First-principles data

r2SCAN run on La2NiPt4Sb3 in P-4m2 finished: lanthanum electric field gradient (Vzz) = 2.08 ×10²¹ V/m², EFG asymmetry parameter η at the La site = 0.47, unsigned quadrupole coupling constant (QCC) of La = 10.4 MHz, highest ν_NQR(La) = 2.17 MHz, nickel electric field gradient (Vzz) = -2.86 ×10²¹ V/m²
r2SCAN run on La2Au4Ge3Sb in P-4m2 finished: lanthanum electric field gradient (Vzz) = 3.35 ×10²¹ V/m², EFG asymmetry parameter η at the La site = 0.24, unsigned quadrupole coupling constant (QCC) of La = 16.7 MHz, highest ν_NQR(La) = 3.56 MHz, antimony electric field gradient (Vzz) = -15.2 ×10²¹ V/m², EFG asymmetry parameter η at the Sb site = 0.00
r2SCAN run on Mg2Pd2In in Fdd2 finished: magnesium electric field gradient (Vzz) = 0.83 ×10²¹ V/m², EFG asymmetry parameter η at the Mg site = 0.36, unsigned quadrupole coupling constant (QCC) of Mg = 3.99 MHz, highest ν_NQR(Mg) = 1.17 MHz, palladium electric field gradient (Vzz) = -9.65 ×10²¹ V/m², EFG asymmetry parameter η at the Pd site = 0.24
r2SCAN run on TaZnGa2 in P4/mmm finished: tantalum electric field gradient (Vzz) = 1.79 ×10²¹ V/m², EFG asymmetry parameter η at the Ta site = 0.00, unsigned quadrupole coupling constant (QCC) of Ta = 137 MHz, highest ν_NQR(Ta) = 29.4 MHz, zinc electric field gradient (Vzz) = 4.60 ×10²¹ V/m², EFG asymmetry parameter η at the Zn site = 0.00
r2SCAN run on Au4BiSb3 in Pm-3m finished: bismuth electric field gradient (Vzz) = 0.00 ×10²¹ V/m², antimony electric field gradient (Vzz) = -1.35 ×10²¹ V/m², EFG asymmetry parameter η at the Sb site = 0.00, unsigned quadrupole coupling constant (QCC) of Sb = 17.7 MHz, highest ν_NQR(Sb) = 5.31 MHz
r2SCAN+U run on LiMn2Fe2(PO4)4 in Pm finished: lithium electric field gradient (Vzz) = 0.166 ×10²¹ V/m², EFG asymmetry parameter η at the Li site = 0.32, unsigned quadrupole coupling constant (QCC) of Li = 0.161 MHz, highest ν_NQR(Li) = 0.082 MHz
r2SCAN run on Ca3SnSi2O9 in P21/c finished: tin electric field gradient (Vzz) = 9.22 ×10²¹ V/m², EFG asymmetry parameter η at the Sn site = 0.88
r2SCAN+U+rVV10 run on CsTi2Br7 in P21/m finished: cesium electric field gradient (Vzz) = 1.12 ×10²¹ V/m², EFG asymmetry parameter η at the Cs site = 0.71, unsigned quadrupole coupling constant (QCC) of Cs = 0.093 MHz, highest ν_NQR(Cs) = 0.019 MHz, titanium electric field gradient (Vzz) = 6.31 ×10²¹ V/m², EFG asymmetry parameter η at the Ti site = 0.02